r²SCAN+rVV10 with HSE06 band edges gives hexagonal molybdenum disulfide (MoS2) (space group P6_3/mmc) (remark: The perfect crystal gains by a distortion that a defect or a carrier set off in another calculation, so it is probably unstable at 0 K, and these numbers are for the undistorted form) an n-type pinning energy below the conduction band minimum of -0.94 eV.